DFT results

According to PBE+U, calcite-type FeBO3 (R-3c, rhombohedral) has a total magnetic moment of 0.00 μB per formula unit.
At the PBE+U level, GdTl9Te6 (I4/m, tetragonal) shows a total magnetic moment of 7.01 μB per formula unit.
According to GGA-PBEsol, CuCo2Ni (I-4m2) (remark: another spin order may be lower) has a total spin moment of 3.80 μB per formula unit.
According to r²SCAN, LaWB4 (Pbam) has a magnetic moment per formula unit of 0.00 μB.
According to HSE06+D3, Na4HgP2 (R-3m, rhombohedral) has a net magnetic moment of 0.00 μB per formula unit.
According to GGA-PBEsol, ErCuSn (F-43m, cubic) (remark: other calculations of this phase find no net moment) has a magnetic moment of 2.74 μB per formula unit.
At the r²SCAN level, Ba2MgTeO6 (P-3m1) shows a total magnetic moment of 0.00 μB per formula unit.
At the r²SCAN level, YPaOs (Pnma, orthorhombic) shows a total spin moment of 0.00 μB per formula unit.
At the DFT-LDA level, TiAl3-type VPt3 shows a total spin moment of 0.00 μB/formula unit.
At the r²SCAN level, CaAl2N2 (P63/mmc, hexagonal) shows a total magnetic moment per formula unit of 0.00 μB.
At the GGA-PBEsol level, La2CoNi7Zn2 (P-6m2, hexagonal) (remark: another spin order may be lower) shows a net magnetic moment of 1.53 μB per formula unit.
At the r2SCAN+rVV10 level, NaGeP (P63mc, hexagonal) shows a total magnetic moment of 0.00 μB per formula unit.
According to r²SCAN, Pr4As3 (I-43d, cubic) (remark: 4f moments left out) has a net magnetic moment of 0.00 μB/formula unit.
According to GGA-PBEsol, BaFeTeO6 (P312, trigonal) has a net magnetic moment of 2.00 μB per formula unit.
According to r2SCAN+U, K2CoF5 (P4/mmm, tetragonal) has a magnetic moment of 0.00 μB/formula unit.
At the r²SCAN level, Sr2H2(BH4)I (R3m, rhombohedral) shows a magnetic moment per formula unit of 0.00 μB.